Bi2Ba3Se6 [C2/m, monoclinic] by r²SCAN+rVV10 -> mean Bader basin volume (Ba) 27.9 Å³, mean Bader basin volume (Bi) 25.4 Å³, mean Bader basin volume (Se) 37.8 Å³
AuSn3P2 [I4/mmm] by DFT-r2SCAN -> mean Bader basin volume (Au) 25.1 Å³, mean Bader basin volume (Sn) 19.9 Å³, mean Bader basin volume (P) 23.4 Å³
CaBi2S4 [Cmcm] by r²SCAN+rVV10 -> mean Bader basin volume (Ca) 14.2 Å³, mean Bader basin volume (Bi) 21.4 Å³, mean Bader basin volume (S) 29.3 Å³
BeSe [P4_2/mnm, tetragonal] by DFT-r2SCAN -> mean Bader basin volume (Be) 2.3 Å³, mean Bader basin volume (Se) 33.7 Å³
Fr3(SO4)2 [C2/m] by DFT-r2SCAN -> mean Bader basin volume (Fr) 40.1 Å³, mean Bader basin volume (S) 3.6 Å³, mean Bader basin volume (O) 18.0 Å³
NiP3O9 [Pbcm, orthorhombic] by r²SCAN+U -> mean Bader basin volume (Ni) 7.4 Å³, mean Bader basin volume (P) 2.9 Å³, mean Bader basin volume (O) 15.9 Å³
RuCoBaGe2 [I-4m2, tetragonal] by DFT-r2SCAN -> mean Bader basin volume (Ba) 25.8 Å³, mean Bader basin volume (Co) 14.7 Å³, mean Bader basin volume (Ru) 19.8 Å³, mean Bader basin volume (Ge) 21.0 Å³
AgYO [Cmce, orthorhombic] by DFT-r2SCAN -> mean Bader basin volume (Ag) 26.3 Å³, mean Bader basin volume (Y) 14.2 Å³, mean Bader basin volume (O) 14.6 Å³
NiMnLiGe [F-43m, cubic] by DFT-r2SCAN -> mean Bader basin volume (Li) 2.9 Å³, mean Bader basin volume (Mn) 12.8 Å³, mean Bader basin volume (Ni) 14.5 Å³, mean Bader basin volume (Ge) 19.0 Å³
Au7Ca3Si4 [C2/m, monoclinic] by DFT-r2SCAN -> mean Bader basin volume (Ca) 13.0 Å³, mean Bader basin volume (Au) 23.6 Å³, mean Bader basin volume (Si) 15.8 Å³
IrMo2Nb3 [Cmmm, orthorhombic] by DFT-r2SCAN -> mean Bader basin volume (Nb) 14.0 Å³, mean Bader basin volume (Mo) 17.6 Å³, mean Bader basin volume (Ir) 21.5 Å³
KTlWSe4 [P21/m] by r²SCAN+rVV10 -> mean Bader basin volume (K) 21.2 Å³, mean Bader basin volume (Tl) 32.0 Å³, mean Bader basin volume (W) 17.0 Å³, mean Bader basin volume (Se) 36.6 Å³